DFT results

## orthorhombic LaScO3 (space group Pnma)
derived from the RPA on the volume (on r2SCAN's orbitals) results
ρ_RPA: 5.80 g/cm³
experiment: density = 5.786 g/cm³ (perovskite, from unit-cell volume)